{"formula": "InGa₂N₃", "sg": "#156", "xc": "DFT-PBEsol", "frequency of the lowest Γ-point optical mode (negative values denote imaginary frequencies) [cm⁻¹]": 83.84, "directionally averaged lattice thermal conductivity κL at 300 K [W/(m K)]": 70.37, "lattice thermal conductivity perpendicular to the c axis at 300 K [W/(m K)]": 81.17, "c-axis lattice thermal conductivity at 300 K [W/(m K)]": 48.76, "average κL at 300 K (isotopically pure) [W/(m K)]": 76.77}
{"formula": "strontium metaplumbate (SrPbO₃)", "sg": "#221", "xc": "DFT-PBEsol", "frequency of the lowest Γ-point optical mode (negative values denote imaginary frequencies) [cm⁻¹]": -108.4}
{"formula": "CaCN2", "sg": "R-3m", "case": "at 10 GPa", "xc": "DFT-PBEsol", "frequency of the lowest Γ-point optical mode (negative values denote imaginary frequencies) [cm⁻¹]": 289.1}
{"formula": "AuLi₂AsS₄", "sg": "#111", "xc": "SevenNet-l3i5 (machine-learned potential)", "frequency of the lowest Γ-point optical mode (negative values denote imaginary frequencies) [cm⁻¹]": -40.09}
{"formula": "In2TeSe", "case": "sheet, +1.5% biaxial strain in its plane", "xc": "r2SCAN+SOC", "frequency of the lowest Γ-point optical mode (negative values denote imaginary frequencies) [cm⁻¹]": 35.27}
{"formula": "CdZnS2", "sg": "P-4m2", "case": "+2.4% biaxial strain in the (001) plane", "xc": "RPBE", "frequency of the lowest Γ-point optical mode (negative values denote imaginary frequencies) [cm⁻¹]": 71.39}
{"formula": "Ta2WN3", "sg": "P-6m2", "xc": "DFT-PBEsol", "frequency of the lowest Γ-point optical mode (negative values denote imaginary frequencies) [cm⁻¹]": 118.2}
{"formula": "O3-NaScO₂", "case": "(0001) biaxial strain, ε = +2%", "xc": "DFT-PBEsol", "frequency of the lowest Γ-point optical mode (negative values denote imaginary frequencies) [cm⁻¹]": 160.0, "directionally averaged lattice thermal conductivity κL at 300 K [W/(m K)]": 8.674, "lattice thermal conductivity perpendicular to the c axis at 300 K [W/(m K)]": 10.74, "average κL at 300 K (isotopically pure) [W/(m K)]": 8.677}